Simulation summary

crystal, space group, system, method, theoretical width of the largest electronic gap close to EF [eV], theoretical electronic gap between occupied and empty levels [eV]
stillwellite-type strontium borophosphate, -, -, HISS, 8.483, 8.483
Be3Zn3SeTe5, P3m1, "B substituting for Be (site 1 of 3), 1 in 9", DFT-PBEsol, 0.823, 0.000
CuS4SrTa, P2_1/m, -, DD-RSH-CAM, 3.764, 3.764